compound & symmetry & system & functional & E_bind (single Li interstitial) [eV] & single-Li insertion potential [V] & relaxation volume of one Li interstitial [Å³] & total magnetic moment of the cell with one extra Li atom relative to the pristine cell [μB] \\
\hline
monoclinic C4 Hf1 Nb5 & C2/m, no. 12 & lithium interstitial & r²SCAN & -2.56 & -2.56 & 8.9 & 0.00 \\